Computed values

K4MnAs2S8 (P2/c) by hybrid DFT (HSE06) -> calculated minimum vertical gap between the valence and conduction bands 2.95 eV
LiAlTe<sub>2</sub>O<sub>6</sub> (R3, #146) by HSE06+D3 -> mean atomic volume 13.2 A^3/atom
Ag<sub>2</sub>BaP<sub>4</sub> (Fddd, #70) by HSEsol -> calculated band gap E<sub>g</sub> 0.31 eV
Ta<sub>3</sub>La<sub>2</sub>O<sub>8</sub>S<sub>2</sub> (Pnnm, #58) by DFT (r2SCAN) -> shear modulus 70.1 GPa, E 182 GPa, negative ratio of transverse to axial strain 0.30, mass per unit volume 7.51 g cm⁻³, bulk modulus B 145 GPa, universal anisotropy factor A<sub>U</sub> 0.55
Tl2CeU2Se6 (C2/m) by r²SCAN+rVV10 -> partial DOS of Tl 6s states at E<sub>F</sub> per eV and Tl atom 0.001, partial DOS of Tl 6p states at E<sub>F</sub> per eV and Tl atom 0.008, partial DOS of Ce 5d states at E<sub>F</sub> per eV and Ce atom 0.074, partial DOS of Ce 4f states at E<sub>F</sub> per eV and Ce atom 0.25, partial DOS of U 6d states at E<sub>F</sub> per eV and U atom 0.041, partial DOS of U 5f states at E<sub>F</sub> per eV and U atom 0.66
PdS (P4<sub>2</sub>/mmc, #131) by DFT (r2SCAN) -> Pugh's ductility index (B/G) 5.19, longitudinal speed of sound 4.78 km s⁻¹, shear sound velocity 1.87 km s⁻¹, mean sound speed 2.12 km s⁻¹, Debye temperature 237 K, minimal lattice thermal conductivity (k<sub>min</sub>) 0.67 W/m·K
Ga<sub>2</sub>GeO<sub>4</sub> (Ama2, #40) by DFT (r2SCAN) -> Fröhlich coupling constant α for electrons 2.84, electron-polaron binding energy E<sub>b</sub> 169 meV, electron polaron mass 2.0 mₑ, mean longitudinal optical phonon energy 57 meV
InLaSe<sub>3</sub> (Pnma, #62) by r²SCAN+rVV10 -> calculated minimum vertical gap between the valence and conduction bands 1.50 eV
cubic GaSb(110) covered by tetragonal CuGaTe<sub>2</sub>(110) by r²SCAN+rVV10 with dielectric-dependent hybrid r²SCAN band edges -> valence-band edge of CuGaTe<sub>2</sub> above that of GaSb -0.26 eV
Ga<sub>2</sub>Ta<sub>3</sub>TiC<sub>2</sub> (P3m1, #156) by DFT (r2SCAN) -> ρλ product along the least favorable axis 28.7 ×10⁻¹⁶ Ω m²
LuSbO<sub>4</sub> (P2/c, #13) by MACE-MPA-0 (machine-learned potential) -> frequency of the lowest Γ-point optical mode (negative values denote imaginary frequencies) 98.47 cm^-1
PdKRbBr<sub>4</sub> (Pmmm, #47), +2.25% shear strain between [001] and [100] by DFT (r2SCAN) -> mean nearest-neighbour (NN) spacing 2.741 angstrom, shortest bond length from Rb to its first coordination sphere 3.488 angstrom, first-shell Rb bond distance (max.) 3.536 angstrom
Pt<sub>3</sub>PdSe<sub>8</sub> (R-3, #148) by DFT-PBEsol -> density of states N(E) averaged over approximately E<sub>F</sub> ± 0.4 eV 0.586 states/eV per atom, Voigt–Reuss–Hill shear modulus 34.52 GPa, Hill-averaged Young's modulus 94.70 GPa, maximum zone-centre phonon frequency ω<sub>max</sub> of the modelled cell 208.4 cm^-1, mixing enthalpy with respect to Pbca PdSe<sub>2</sub> and Pbca PtSe<sub>2</sub> -0.660 meV per atom, Poisson's ratio from the Hill-averaged bulk and shear moduli 0.372
Mn<sub>4</sub>CaO<sub>6</sub> (P2<sub>1</sub>, #4) by r²SCAN+U -> paramagnetic Curie temperature θ<sub>p</sub> -81 K
MoW<sub>2</sub>Te<sub>6</sub> (P-6m2, #187) by r²SCAN+rVV10 -> formation energy per atom -0.15 eV atom⁻¹
BiAgGe<sub>2</sub>S<sub>6</sub> (C2/c, #15) by r²SCAN + spin-orbit coupling -> valence-band spin splitting 0.00 meV, linear-in-k valence-band spin-splitting parameter 0.00 eV Å, SOC-induced conduction-band spin splitting 0.00 meV, conduction band spin splitting parameter α<sub>c</sub> 0.00 eV Å